Calculated properties

[r2SCAN] Ru2CaBaO8 (R-3, No. 148): rms vibrational amplitude of barium in the c direction at 298 K = 0.111 Å, square root of the mean-square displacement (MSD) of Ba along an axis normal to c at 298 K = 0.160 Å, rms vibrational amplitude of calcium in the c direction at 298 K = 0.128 Å, square root of the mean-square displacement (MSD) of Ca along an axis normal to c at 298 K = 0.122 Å, rms vibrational amplitude of ruthenium in the c direction at 298 K = 0.132 Å, square root of the mean-square displacement (MSD) of Ru along an axis normal to c at 298 K = 0.104 Å
[r2SCAN] WMg3N4 (Pmn21, No. 31): root mean square displacement (RMSD) of N along the crystallographic a axis at 298 K = 0.072 Å, u_rms(N) along b at 298 K = 0.072 Å, rms vibrational amplitude of nitrogen in the c direction at 298 K = 0.079 Å
[r2SCAN] Cu2Sc2O5 (Pna21): root mean square displacement (RMSD) of O along the crystallographic a axis at 298 K = 0.072 Å, u_rms(O) along b at 298 K = 0.080 Å, rms vibrational amplitude of oxygen in the c direction at 298 K = 0.072 Å